According to r2SCAN meta-GGA, MnPd3Pt12 (space group P4/mmm) has an electrons per atom (filled shells, Mn 3d) of 5.5, a band centre from the Fermi level (filled shells, Mn 3d) of -2.82 eV, an electrons per atom (filled shells, Pd 4d) of 9.2, a band centre from the Fermi level (filled shells, Pd 4d) of -2.82 eV, an electrons per atom (filled shells, Pt 5d) of 8.9 and a band centre from the Fermi level (filled shells, Pt 5d) of -3.34 eV.